First-principles data

V4O5F7 (P1, triclinic) / r2SCAN+U / elastic stiffness constant C44 69.9 GPa / elastic stiffness constant C55 75.7 GPa / elastic stiffness constant C66 43.5 GPa / elastic stiffness constant C14 -39.3 GPa / elastic stiffness constant C15 -3.9 GPa / elastic stiffness constant C16 1.6 GPa
CrNb3S6 (P6322), neutral S vacancy, S-rich / r2SCAN meta-GGA / formation energy 3.7 eV